Computed values

AgMn2InTe4 (I-42m); r²SCAN+rVV10; volume of the unit cell (Z = 2) 512.3 Å³